First-principles data

Cu2MnGeSe4 [Pmn21]
functional: HSE06
remark: other calculations of this phase find no net moment
total magnetic moment per formula unit: 5.00 μB

PtSnS [Pmn2₁]
functional: PBE
net magnetic moment: 0.00 μB/formula unit

Li₃Ni₂SbO₆ [C2/m]
functional: r2SCAN
net moment per formula unit: 0.00 μB

CoCu₅ [P2/m]
functional: r2SCAN
remark: another spin order may be lower
net magnetic moment: 1.84 μB/formula unit

BiVO₄ [P4̄3m]
functional: r2SCAN
M_tot per f.u.: 0.00 Bohr magnetons

RbSc₂F₇ [P4/mmm]
functional: r2SCAN
net moment: 0.00 μB/formula unit

BaCr₂S₄ [Pmmn]
functional: r2SCAN
total spin moment per formula unit: 0.00 μB

CuZn₂GaTe₄ [I4̄2m]
functional: r²SCANh
magnetic moment: 0.00 μB/formula unit

Ce₃Al [P6₃/mmc]
functional: RPBE
total magnetic moment per formula unit: 2.22 μB

Ti₅OsSb [R3m]
functional: r2SCAN
remark: the magnetic order is undecided
magnetic moment: 0.00 μB/formula unit

KBr₃ [P3₁21]
functional: r²SCAN+rVV10
magnetic moment: 0.00 μB/formula unit

Mg4ZnSeS4 [R3m]
functional: HSE06
net magnetic moment: 0.00 μB per formula unit

Tl3VBr5 [P63/mcm]
functional: r²SCAN+U
magnetic moment: 0.00 μB/formula unit

RbCrVCl6 [P-31c]
functional: M05-2X
remark: another spin order may be lower
total magnetic moment: 6.00 μB/formula unit

Na₂TaNbO₄ [P6̄m2]
functional: HSE06
total spin moment per formula unit: 0.00 μB

V₃AlB₄ [Pmmm]
functional: r2SCAN
total spin moment per formula unit: 1.15 μB

CuCr₂S₃Cl [R3̄m]
functional: r2SCAN
net moment: 6.00 μB/formula unit

Co₄SnGe [Pmc2₁]
functional: WC
remark: another spin order may be lower
net magnetic moment: 2.53 μB/formula unit

CsLiMoO4 [F-43m]
functional: r2SCAN
magnetic moment per formula unit: 0.00 μB

PrIr2Ga2 [P4/nmm]
functional: r2SCAN
remark: 4f moments left out
total magnetic moment: 0.00 μB/formula unit

NiSn₂O₅ [Pm]
functional: r²SCAN+U+rVV10
remark: the magnetic order is undecided
M_tot per f.u.: 0.4 Bohr magnetons

Ni₃TeO₆ [R3]
functional: r²SCAN+U
total magnetic moment per formula unit: 0.00 μB

Rh₂Cu [I4/mcm]
functional: LDA
magnetic moment: 0.02 μB per formula unit

CeClF₂ [Cmcm]
functional: r²SCAN+U
magnetic moment per formula unit: 1.0 μB

Rh₄Pt₄Sb [I4/mmm]
functional: r2SCAN
magnetic moment: 0.00 μB/formula unit

Na₃V₃O₈ [P3̄m1]
functional: r2SCAN
remark: the magnetic order is undecided
magnetic moment per formula unit: 0.00 μB

Rb2KMn2F7 [I4/mmm]
functional: PBE+U
net magnetic moment: 0.00 μB/formula unit

Hg₆(PF₆)Te₄F₃ [R3]
functional: r2SCAN
magnetic moment: 0.00 μB per formula unit

HgZn₂WN₄ [Pmn2₁]
functional: r2SCAN
net moment: 0.00 μB/formula unit

CoPt₃ [R3̄m]
functional: r2SCAN
net magnetic moment: 3.07 μB per formula unit

Na₂MnSnS₄ [I4̄]
functional: r2SCAN
net moment per formula unit: 0.00 μB

Zr₂Al₄C₅ [R3̄m]
functional: r2SCAN
total spin moment: 0.00 μB/formula unit